## Y2MgZrO6 (P21/c)
r2SCAN meta-GGA results
energy above hull: 51 meV/atom
cohesive energy: 6.89 eV/atom
density: 5.30 g/cm³

## InBr$_2$Cl (C2, No. 5)
r2SCAN+rVV10 results
energy above hull: 3 meV/atom
cohesive energy: 2.89 eV/atom
density: 4.37 g/cm³